| formula | symmetry | functional | TC [K] | mean-field ordering temperature [K] | θCW [K] | spin-wave bandwidth [meV] |
|---|---|---|---|---|---|---|
| KLi4Ag3Cl12 | Im-3, No. 204 | DFT-r2SCAN | 6.9 | 8.0 | 8.0 | 7.9 |